Simulation summary

r²SCAN+U predicts that LiAg3Mn2O6 (C2/m, no. 12) has a maximum on-site magnetic moment of 2.69 μB, a spontaneous magnetization of 0.00 T and a FM stabilisation energy against the most favourable competing order of -4 meV per magnetic atom.
DFT (r2SCAN) gives GdZn2In (Pmma, no. 51) a maximum on-site magnetic moment of 7.20 μB, a spontaneous magnetization of 0.00 T, an absolute spin polarisation at the Fermi level of 0.0 % and a FM stabilisation energy against the most favourable competing order of -26 meV per magnetic atom.